DFT results

Crystal	Symmetry	Case	Functional	Result
GaAlSi₂As₂	Pmn2₁, #31	-	r2SCAN+rVV10	net magnetic moment μ 0.00 μB/atom
tetragonal Ba<sub>2</sub>SnO<sub>4</sub>(001)/tetragonal Bi<sub>2</sub>OS<sub>2</sub>(001)	-	-	r2SCAN+rVV10 with HSE06 band edges	valence band offset E<sub>v</sub>(Ba<sub>2</sub>SnO<sub>4</sub>) − E<sub>v</sub>(Bi<sub>2</sub>OS<sub>2</sub>) -0.715 eV; conduction band offset E<sub>c</sub>(Ba<sub>2</sub>SnO<sub>4</sub>) − E<sub>c</sub>(Bi<sub>2</sub>OS<sub>2</sub>) 2.77 eV
Te<sub>2</sub>As<sub>2</sub>S	-	sheet	HSE06+D3	electron affinity χ 3.79 eV
monoclinic Zn<sub>2</sub>GaSbN<sub>4</sub>	#7	-	r2SCAN+rVV10	net magnetic moment μ 0.00 μB/atom
monoclinic K<sub>3</sub>PrNd<sub>2</sub>S<sub>6</sub>	#12	-	r2SCAN+rVV10	nearest-neighbour Nd–S distance 2.86 Å; nearest-neighbour Pr–S distance 2.88 Å; nearest-neighbour K–S distance 3.19 Å
orthorhombic Fe<sub>2</sub>OF<sub>3</sub>	#38	-	r2SCAN+U	m<sub>e</sub>* along a 17 m_0; electron m* (∥ b) 30 m_0; c-axis electron effective mass 32 m_0
orthorhombic RbURuO<sub>6</sub>	#74	-	r2SCAN shifted to the HSE06 gap	computed absorption onset relative to the band gap 0.39 eV; E<sub>onset</sub> (direct absorption, α = 10/μm) 2.50 eV; linear absorption coefficient (direct transitions, 589 nm) 0.00 per μm; ideal solar cell efficiency for a 0.5 μm thick absorber with direct absorption only 14.8 %
Hf2Fe12P7	P-6	-	r2SCAN meta-GGA	Hf-5d N(E<sub>F</sub>) per eV per Hf atom 0.13; Fe-3d N(E<sub>F</sub>) per eV per Fe atom 0.39; P-3p N(E<sub>F</sub>) per eV per P atom 0.031